Computed values

formula	symmetry	functional	remark	result
InScN$_2$	Pmc2$_1$, orthorhombic	GAM	-	unit-cell volume 124.8 Å³; number of atoms in the cell 8; volume per atom 15.60 Å³
Al$_8$Rh$_2$Eu$_2$SiGe$_3$	I4mm, tetragonal	DFT (PBEsol)	-	cell volume 577.3 Å³; number of formula units Z 2
TaNiTe$_5$	Cmcm, orthorhombic	r²SCAN+rVV10	-	cell volume V 747.6 Å³; number of atoms in the cell 28
InBiO4	Cmcm	r²SCAN+rVV10	-	volume of the unit cell 356.6 Å³; number of atoms in the cell 24; volume per atom 14.86 Å³
Hf6RhIn2	P-62m	DFT (PBEsol)	-	cell volume V 185.2 Å³; number of atoms in the cell 9; volume per atom 20.58 Å³
Rb$_2$CaTe$_2$O$_6$	R-3m, rhombohedral	DFT (r2SCAN)	-	unit cell volume (hexagonal axes, Z = 3) 640.9 Å³; volume per atom 19.42 Å³
RuAl	P3m1	DFT (PBE)	-	cell volume (4 atoms) 58.10 Å³; volume per atom 14.53 Å³
V3Mn6ZnCd2	Cmmm	DFT (r2SCAN)	doubtful	unit cell volume 369.9 Å³; number of formula units Z 2